First-principles data

| Crystal | Symmetry | Functional | Elastic tensor component C24 [GPa] | Elastic tensor component C25 [GPa] | Elastic tensor component C26 [GPa] | Elastic tensor component C34 [GPa] | Elastic tensor component C35 [GPa] | Elastic tensor component C36 [GPa] |
|---|---|---|---|---|---|---|---|---|
| C20H12FeN8Pd | P-1 | r2SCAN+rVV10 | -1.5 | 4.9 | -1.3 | -5.1 | 5.2 | -4.3 |